Calculated properties

monoclinic Ca2BaGeBr8 (P2/m) by r2SCAN+rVV10 -> mean Bader effective charge Q_B of Ba 1.57 e, mean Bader effective charge Q_B of Ca 1.58 e, mean Bader effective charge Q_B of Ge 1.06 e, mean Bader effective charge Q_B of Br -0.72 e
monoclinic La2Te4O11 (C2/c), holes in the valence band by HSE06 + spin-orbit coupling -> S (300 K, doping 1e+18 cm⁻³) 573 μV K⁻¹, S (300 K, doping 1e+19 cm⁻³) 375 μV K⁻¹, S (300 K, doping 1e+20 cm⁻³) 185 μV K⁻¹